Sr2Ir4ZnGe3 in P-4m2 by r2SCAN -> formation energy from the elements -0.63 eV atom⁻¹